Calculated properties

Task: estimate the GGA-PBEsol result for the V-Mn-Ru compound V₅MnRu₄ in P4/mmm.
Answer: cell volume (10 atoms) 127.8 Å³